Simulation summary

1. AuSbSn2 (space group R-3m), +2% biaxial strain parallel to (0001): hybrid DFT (HSE06) calculated bandgap 0.00 eV
2. Co2Ir (space group Pnma): DFT (r2SCAN) density of states at the Fermi energy 0.88 per eV per atom